First-principles data

With r²SCAN+U, we obtain for VO (Pmmn, no. 59) (at T = 600 K) a κL along a in a single 100 nm grain of 21 W/(m·K), an intragranular κ_lat along the b axis (grain size 100 nm) of 17 W/(m·K) and an intragranular κ_lat along the c axis (grain size 100 nm) of 15 W/(m·K).
Calculations on Ca2MnSbO6 (P-1, no. 2) (at T = 600 K) with r²SCAN+U yield a κL along a in a single 100 nm grain of 2.5 W/(m·K), an intragranular κ_lat along the b axis (grain size 100 nm) of 2.3 W/(m·K) and an intragranular κ_lat along the c axis (grain size 100 nm) of 2.9 W/(m·K).
With r²SCAN, we obtain for Ba4Hf3O10 (I4/mmm) (at 300 K) a κL along a in a single 100 nm grain of 4.2 W/(m·K), an intragranular κ_lat along the b axis (grain size 100 nm) of 4.2 W/(m·K) and an intragranular κ_lat along the c axis (grain size 100 nm) of 1.9 W/(m·K).
With r²SCAN+rVV10, we obtain for K3ScP2 (Ibam, no. 72) (at T = 300 K) a κL along a in a single 100 nm grain of 0.84 W/(m·K), an intragranular κ_lat along the b axis (grain size 100 nm) of 0.97 W/(m·K) and an intragranular κ_lat along the c axis (grain size 100 nm) of 1.6 W/(m·K).
With r²SCAN, we obtain for Gd5Ru2O12 (C2/m) (at 300 K) a κL along a in a single 100 nm grain of 4.9 W/(m·K), an intragranular κ_lat along the b axis (grain size 100 nm) of 7.2 W/(m·K) and an intragranular κ_lat along the c axis (grain size 100 nm) of 4.3 W/(m·K).
With r²SCAN, we obtain for xenotime TbPO4 (at T = 600 K) a κL along a in a single 100 nm grain of 5.0 W/(m·K), an intragranular κ_lat along the b axis (grain size 100 nm) of 5.0 W/(m·K) and an intragranular κ_lat along the c axis (grain size 100 nm) of 6.1 W/(m·K).
Calculations on AgIn2SbTe2 (I-4m2, no. 119) (at T = 300 K) with r²SCAN+rVV10 yield a κL along a in a single 100 nm grain of 1.7 W/(m·K), an intragranular κ_lat along the b axis (grain size 100 nm) of 1.7 W/(m·K) and an intragranular κ_lat along the c axis (grain size 100 nm) of 0.86 W/(m·K).
With r²SCAN, we obtain for BaAg2O4 (I4_1/a, no. 88) (at T = 300 K) a κL along a in a single 100 nm grain of 5.5 W/(m·K), an intragranular κ_lat along the b axis (grain size 100 nm) of 5.5 W/(m·K) and an intragranular κ_lat along the c axis (grain size 100 nm) of 5.7 W/(m·K).